harmonic phonons in HSE06 (as a correction to r²SCAN's, with PBEsol+U's Born charges) gives rhombohedral Mg7MnO16 (R-3) a ratio of the lowest phonon gap's upper edge to its lower (1 if there is no gap) by HSE06 of 1.71, a zero-point energy by HSE06 of 77.7 meV per atom, a vibrational entropy at 298 K by HSE06 of 353 J/(mol K) and a harmonic heat capacity at 298 K by HSE06 of 432 J/(mol K).

PBEsol+DMFT gives the tetragonal Rh8Ir(001) surface (I4/mmm) (5.7-Å-thick slab) an electronic heat capacity coefficient γ of 38.043 mJ/(mol K²).

r²SCAN+rVV10 predicts that Y2TeS2 (Immm) has an isochoric heat capacity (50 K) of 38.5 J/(mol K), an isochoric heat capacity (100 K) of 77.5 J/(mol K), an isochoric heat capacity (200 K) of 108.0 J/(mol K), an isochoric heat capacity (298 K) of 116.5 J/(mol K), an isochoric heat capacity (600 K) of 122.5 J/(mol K) and an isochoric heat capacity (1000 K) of 124.0 J/(mol K).

PBEsol+DMFT predicts that cubic FeMnNbSc (P-43m) has an electronic heat capacity coefficient γ of 16.772 mJ/(mol K²).